With DFT-r2SCAN, we obtain for a Si2BAs(001) slab (I-42d) (top layer BAs, then 2 Si, from the bulk band edges) a surface ionization potential of 5.12 eV.
Calculations on Ca3BiI3 (Pm-3m) with DFT-HSE06 yield a calculated VBM–CBM gap of 2.05 eV.